We ran DFT-r2SCAN on YP3O9 (C222_1) and found that its constant-volume heat capacity at 50 K is 32 J/(mol K), its constant-volume heat capacity at 100 K is 83 J/(mol K), its constant-volume heat capacity at 200 K is 157 J/(mol K), its constant-volume heat capacity at 298 K is 203 J/(mol K), its constant-volume heat capacity at 600 K is 273 J/(mol K) and its constant-volume heat capacity at 1000 K is 303 J/(mol K).

When Ba2Ta6O15(SeO3)2 (C2/m) is calculated with DFT-r2SCAN, the constant-volume heat capacity at 50 K is 124 J/(mol K), the constant-volume heat capacity at 100 K is 285 J/(mol K), the constant-volume heat capacity at 200 K is 487 J/(mol K), the constant-volume heat capacity at 298 K is 592 J/(mol K), the constant-volume heat capacity at 600 K is 713 J/(mol K) and the constant-volume heat capacity at 1000 K is 750 J/(mol K).